Computed values

Hg0.25Zn0.4375Mg0.3125S0.0625Se0.5625Te0.375/Zn0.125Cd0.25Mg0.625Se grown on Cd0.125Mg0.875Se(110) by HSE06 with spin–orbit coupling → electron barrier from Hg0.25Zn0.4375Mg0.3125S0.0625Se0.5625Te0.375 into Zn0.125Cd0.25Mg0.625Se 0.390 eV, hole barrier from Hg0.25Zn0.4375Mg0.3125S0.0625Se0.5625Te0.375 into Zn0.125Cd0.25Mg0.625Se 0.928 eV, calculated band gap of Hg0.25Zn0.4375Mg0.3125S0.0625Se0.5625Te0.375 1.358 eV, calculated band gap of Zn0.125Cd0.25Mg0.625Se 2.675 eV
ZnCdTe (Zn fraction 0.25)/CdMgTe (Cd fraction 0.5) grown on CdTe(001) by HSE06 with spin–orbit coupling → electron barrier from Zn0.25Cd0.75Te into Cd0.5Mg0.5Te 0.381 eV, hole barrier from Zn0.25Cd0.75Te into Cd0.5Mg0.5Te 0.381 eV, calculated band gap of Zn0.25Cd0.75Te 1.287 eV, calculated band gap of Cd0.5Mg0.5Te 2.049 eV
AlSb/AlAs0.1875Sb0.8125 on AlAs0.1875Sb0.8125(001) by HSE06 with spin–orbit coupling → electron barrier from AlSb into AlAs0.1875Sb0.8125 -0.0487 eV, hole barrier from AlSb into AlAs0.1875Sb0.8125 0.145 eV, calculated band gap of AlSb 1.40 eV, calculated band gap of AlAs0.1875Sb0.8125 1.49 eV
ZnO/Mg0.375Cd0.0625Zn0.5625O on ZnO(10−10) by HSE06 with spin–orbit coupling → electron barrier from ZnO into Mg0.375Cd0.0625Zn0.5625O 0.303 eV, calculated band gap of ZnO 2.47 eV, calculated band gap of Mg0.375Cd0.0625Zn0.5625O 3.08 eV
β-Al0.75Ga1.25O3/β-Al0.25In0.25Ga1.5O3 on β-Ga2O3(001) by a dielectric-dependent hybrid with spin–orbit coupling → electron barrier from β-Al0.75Ga1.25O3 into β-Al0.25In0.25Ga1.5O3 -0.641 eV, calculated band gap of β-Al0.75Ga1.25O3 5.714 eV, calculated band gap of β-Al0.25In0.25Ga1.5O3 5.036 eV
InAlN (In fraction 0.125)/AlGaN (Al fraction 0.1875) grown on ZnO(0001) by HSE06 with spin–orbit coupling → electron barrier from In0.125Al0.875N into Al0.1875Ga0.8125N -0.505 eV, calculated band gap of In0.125Al0.875N 4.152 eV, calculated band gap of Al0.1875Ga0.8125N 3.342 eV
In0.625Al0.375As0.1875P0.8125/In0.75Ga0.25As0.375P0.625 grown on InP(001) by HSE06 with spin–orbit coupling → electron barrier from In0.625Al0.375As0.1875P0.8125 into In0.75Ga0.25As0.375P0.625 -0.529 eV, hole barrier from In0.625Al0.375As0.1875P0.8125 into In0.75Ga0.25As0.375P0.625 -0.224 eV, calculated band gap of In0.625Al0.375As0.1875P0.8125 1.79 eV, calculated band gap of In0.75Ga0.25As0.375P0.625 1.03 eV
Hg0.6875Zn0.3125S0.75Se0.25/Hg0.25Cd0.6875Mg0.0625S grown on InP(110) by HSE06 with spin–orbit coupling → electron barrier from Hg0.6875Zn0.3125S0.75Se0.25 into Hg0.25Cd0.6875Mg0.0625S 0.465 eV, hole barrier from Hg0.6875Zn0.3125S0.75Se0.25 into Hg0.25Cd0.6875Mg0.0625S 0.425 eV, calculated band gap of Hg0.6875Zn0.3125S0.75Se0.25 0.802 eV, calculated band gap of Hg0.25Cd0.6875Mg0.0625S 1.692 eV